DFT results

orthorhombic LaYNi$_2$ [Amm2] | DFT-r2SCAN | Im ε$_{inter}$ at ħω = 3 eV 13 | Im ε$_{inter}$ at ħω = 5 eV 6.8
SrLuCuSe3 [Cmcm] | DFT-r2SCAN | static dielectric constant 15.4
rhombohedral Ag$_3$NbSeTe$_3$ [R3m] | AM05 | formation energy -0.12 eV per atom
cubic Rh$_2$MnGa [Fm$\bar{3}$m] | DFT-r2SCAN | rms Fermi velocity 4.77 10⁵ m/s | Drude plasma frequency for E ∥ a 3.60 eV | ω$_p$,b 3.60 eV | ω$_p$ (E ∥ c) 3.60 eV
luzonite Ga$_{0.75}$Al$_{0.25}$As [P$\bar{4}$3m] | DFT-r2SCAN | mean onsite force constant of the gallium atoms 151 N/m | mean onsite force constant of the aluminum atoms 165 N/m | mean onsite force constant of the arsenic atoms 180 N/m
orthorhombic Bi$_2$HfS$_5$ [Cmcm] | r2SCAN+SOC | VB spin splitting 0.00 meV | linear spin-splitting coefficient for holes 0.00 eV Å | magnitude of the conduction-band spin splitting 0.00 meV | conduction-band spin-splitting constant α 0.00 eV Å
tetragonal La$_2$IrIn$_8$ [P4/mmm] | DFT-r2SCAN | La-projected mean phonon frequency 116 cm⁻¹ | Ir-projected mean phonon frequency 104 cm⁻¹ | In-projected mean phonon frequency 98 cm⁻¹
YAgW2O8 [P-1] | DFT-r2SCAN | r²SCAN energy gap without spin-orbit interaction 1.95 eV